compound & symmetry & functional & result \\
\hline
monoclinic K$_{2}$H$_{4}$TeO$_{6}$ & C2/c, monoclinic & r²SCAN+rVV10 shifted to the HSE06 gap & refractive index at 589 nm (along b) 1.59; refractive index at 589 nm (at 18° from a) 1.60; refractive index at 589 nm (at 13° from c) 1.62 \\
monoclinic SrPb$_{2}$SnBr$_{8}$ & P2/m, monoclinic & r²SCAN+rVV10 shifted to the HSE06 gap & refractive index at 589 nm (at 14° from c) 2.22; refractive index at 589 nm (along b) 2.23; refractive index at 589 nm (at 14° from a) 2.24 \\
triclinic C$_{9}$H$_{14}$N$_{2}$O$_{2}$S$_{2}$ & P$\bar{1}$, triclinic & r²SCAN+rVV10 shifted to the HSE06 gap & refractive index at 589 nm (at 7° from b) 1.65; refractive index at 589 nm (nearly perpendicular to the ab plane) 1.80; refractive index at 589 nm (at 3° from a) 1.92 \\
tetragonal Ba$_{2}$Ag$_{2}$TeSF$_{2}$ & P4mm, tetragonal & r²SCAN shifted to the HSE06 gap & refractive index at 589 nm (across c) 2.53; refractive index at 589 nm (along c) 2.44 \\